Calculated properties

- hexagonal NaSrAs in P-62m, hexagonal: r²SCAN+rVV10 convex hull distance ΔE_hull 0.0 meV atom⁻¹, cohesive energy (E_coh) 3.12 eV/atom, volumetric mass density 3.85 g/cm³
- SrY2S4 in Cmcm: r²SCAN+rVV10 convex hull distance ΔE_hull 15 meV atom⁻¹, cohesive energy (E_coh) 5.75 eV/atom, volumetric mass density 3.81 g/cm³; vs experiment: SrY2S4 (Th3P4 type, I-43d): density = 4.2 g/cm³ (pycnometer)
- BaCaMgBr6 in P-31c: r²SCAN+rVV10 convex hull distance ΔE_hull 52 meV atom⁻¹, cohesive energy (E_coh) 3.82 eV/atom, volumetric mass density 3.72 g/cm³
- triclinic C10H6N2O2 in P-1, triclinic: r²SCAN+rVV10 convex hull distance ΔE_hull 382 meV atom⁻¹, cohesive energy (E_coh) 5.34 eV/atom, volumetric mass density 1.49 g/cm³